InZn4Pt3Ca2 (space group P-4m2, No. 115)
functional: r²SCAN
volume: 19.1 A^3/atom

SnU3Rb4S12 (space group Im-3m, No. 229)
functional: r2SCAN+rVV10
electron band mass: 4.10 m_0

MgNaAs (space group R-3m, No. 166)
functional: GGA-PBEsol
min. optical phonon freq. at Γ (imag. as negative): 84.86 1/cm
Tr(κ_L)/3 at 300 K: 4.612 W/(m K)
phonon thermal conductivity κ_ph in the plane normal to c at 300 K: 5.316 W/(m K)
κ_ph ∥ c at 300 K: 3.204 W/(m K)
Tr(κ_L)/3 at 300 K with zero isotopic mass variance: 4.635 W/(m K)

SrSb2Te4 (space group Cmcm, No. 63)
functional: r2SCAN+rVV10
occupied Te 5p band center relative to the valence band maximum: -2.25 eV